r2SCAN+U gives Zn3VO5 in P21 a volume per atom of 11 Å^3/atom.
r2SCAN+rVV10 gives Ca2RhBi2 in C2/m an electronic density of states at the Fermi level N(E_F) of 0.58 per eV per atom.
r²SCAN predicts that Mn5ZnN2 (100) in Cmmm has a surface energy γ of 1.1 J/m2.
HSE06 predicts that Zn on Ga's site next to a vacancy of Ga in zinc-blende GaP in F-43m (remark: Zn_Ga–v_Ga(-1) can rearrange into a lower defect; the host may rearrange around Zn_Ga–v_Ga(-1); the host may rearrange around Zn_Ga–v_Ga(-2); Zn_Ga–v_Ga can rearrange into a lower defect) has a (−/2−) level relative to the valence band maximum of 0.86 eV and a (−/2−) level's depth below the conduction band minimum of 1.38 eV.
r²SCAN gives Li3CeZr2S6 in C2/m a maximum local spin magnetic moment μ_spin within a sphere of 0.94 Bohr magnetons.
HISS+SOC predicts that Ba2HgS2Br2 in C2/m has a bulk modulus K of 11 GPa.
HSE06 predicts that Bi2MgO4 (20-1) in C2/m (outermost layer Bi, subsurface O, from the bulk band edges) has a surface ionization energy of 5.8 eV.
HSE06 gives the (100) surface of YCu7O12 in Im-3 (ending in 2 O over 2 O and 4 Cu, from the bulk band edges) a surface ionization energy of 7.2 eV.
PBEsol predicts that Na5LiO6 in Cm has an orientationally averaged electronic relative permittivity ε_r,∞ of 2.540 and a polarization-averaged long-wavelength refractive index of 1.594.
r²SCAN predicts that CoS2Cl2 (001) in C2/m (7.0 Å thick film) (remark: doubtful: a missing or small moment may come from starting with too little spin, or none) has a workfunction of 6.1 eV.
PET-OMat-S (machine-learned potential) predicts that Ni12AlSi3 in P4/mmm (+3% uniaxial strain parallel to [001]) has a volume per atom of 11 Å^3/atom.
HSE06 gives interstitial Be in wurtzite BeO in P63mc (remark: further charges may be stable) a PL FWHM (300 K, hole capture, initial charge +1) of 1.15 eV.